With PBEsol, we obtain for magnesium titanium oxide (MgTiO$_3$) [P4mm] (remark: doubtful: the cell is unstable against strain in DFT) an elastic constant C11 of 178.3 GPa, an elastic constant C12 of 38.18 GPa, an elastic constant C13 of 49.55 GPa, an elastic constant C33 of 69.28 GPa and an elastic constant C44 of -156.7 GPa.
Calculations on cadmium tin zinc telluride (CdSnZn$_2$Te$_4$) [I$\bar{4}$] with PBEsol (remark: doubtful: the cell is unstable against strain in DFT) yield an elastic constant C11 of 51.63 GPa, an elastic constant C12 of 37.28 GPa, an elastic constant C13 of 35.20 GPa, an elastic constant C33 of 44.18 GPa and an elastic constant C44 of -8.92 GPa.
With PET-OMat-S (machine-learned potential), we obtain for NaInW2O8 [P-3m1] an elastic constant C11 of 92.69 GPa, an elastic constant C12 of 53.82 GPa, an elastic constant C13 of 21.58 GPa, an elastic constant C33 of 44.00 GPa and an elastic constant C44 of 1.60 GPa.